* orthorhombic B6 Dy2 Ni3 (Cmmm): r²SCAN net magnetic moment excluding 4f moments 0.55 μB per formula unit, magnetisation excluding the 4f contribution 0.055 T, percent spin polarization at the Fermi level excluding 4f moments 18
* perovskite NdMnO₃: r2SCAN+U net magnetic moment excluding 4f moments 4 μB per formula unit, magnetisation excluding the 4f contribution 0.77 T
* tetragonal Ba1 Fe2 O5 Sm1 (P4/mmm): r2SCAN+U net magnetic moment excluding 4f moments 0.00 μB per formula unit
* monoclinic Ba2 O6 Pr1 Ru1 (C2/m): r²SCAN net magnetic moment excluding 4f moments 0.00 μB per formula unit